MACE-MPA-0 (machine-learned potential) gives Zr<sub>3</sub>CoRh<sub>2</sub>Cu<sub>3</sub>Si<sub>6</sub> (No. 22) a V/N of 14.5 Å3/atom.